Ca5S4Se (#12)
functional: r²SCAN
unit cell volume: 473.8 Å³
number of formula units Z: 2

potassium calcium chromium fluoride KCaCrF6 (#150)
functional: PBE+U
unit cell volume: 433.4 Å³
number of atoms in the cell: 27

Sc2Ti2IrB5 (Cmcm)
functional: r²SCAN
unit cell volume: 443.6 Å³
number of formula units Z: 4

CdI2-type MgI2
functional: PET-OMAD-S+D3(BJ) (machine-learned potential)
unit cell volume (3 atoms): 92.99 Å³

lead hafnium niobium oxide Pb2HfNbO6 (#87)
functional: SevenNet-l3i5 (machine-learned potential)
unit cell volume: 280.6 Å³
number of atoms in the cell: 20

Y3Co7Al2 intermetallic (#166)
functional: r²SCAN
unit cell volume (hexagonal axes): 545.8 Å³
number of atoms in the cell: 36
volume per atom: 15.16 Å³

Pt5S3Se5Te2 (#156)
functional: optB86b-vdW
unit cell volume: 313.0 Å³
number of formula units Z: 1

Pd2AuIn2 (P3m1)
functional: PBEsol
unit cell volume: 94.19 Å³
number of atoms in the cell: 5

MoGeP (P4/nmm)
functional: HISS
unit cell volume: 87.49 Å³
number of formula units Z: 2
volume per atom: 14.58 Å³

tin molybdenum sulfide SnMoS4 (#8)
functional: optB88-vdW
unit cell volume (12 atoms): 248.4 Å³

nickel tantalum antimonide Ni6TaSb (#65)
functional: r²SCAN
unit cell volume: 195.8 Å³
number of formula units Z: 2

calcium mercury uranium sulfide Ca2HgUS6 (#146)
functional: r2SCAN+rVV10
unit cell volume (hexagonal axes): 766.8 Å³
number of formula units Z: 3
volume per atom: 25.56 Å³

In3Ga5As8 (R3m)
functional: r²SCAN
unit cell volume (hexagonal axes): 1194 Å³
number of atoms in the cell: 48
volume per atom: 24.88 Å³

Ti6Cr6SnGe5 (P-6)
functional: r²SCAN
unit cell volume: 280.8 Å³
number of formula units Z: 1

yttrium silver silicide YAgSi (#194)
functional: PBEsol
unit cell volume: 120.0 Å³
number of atoms in the cell: 6

vanadium nickel germanide VNiGe (#189)
functional: r²SCAN
unit cell volume (9 atoms): 117.8 Å³

CaVSiO5 (#14)
functional: r2SCANh
unit cell volume (32 atoms): 359.0 Å³

full-Heusler Rh2TiSn
functional: r²SCAN
unit cell volume (Z = 4): 251.2 Å³

rhodium iridium oxide RhIrO4 (#113)
functional: PBEsol
unit cell volume (12 atoms): 124.6 Å³
volume per atom: 10.38 Å³

scheelite-type BaWO4 (I41/a)
functional: r²SCAN
unit cell volume (Z = 4): 404.2 Å³

V2WRe2 (R-3m)
functional: PBEsol
unit cell volume (hexagonal axes): 210.8 Å³
number of formula units Z: 3

scandium indium aluminum nitride Sc2InAl2N5 (#12)
functional: r²SCAN
unit cell volume: 209.0 Å³
number of formula units Z: 2

ZrIr2Co intermetallic (#12)
functional: HISS
unit cell volume (Z = 2): 114.5 Å³
volume per atom: 14.31 Å³

nickel palladium carbide Ni5PdC2 (#5)
functional: r²SCAN
unit cell volume: 163.6 Å³
number of atoms in the cell: 16
volume per atom: 10.23 Å³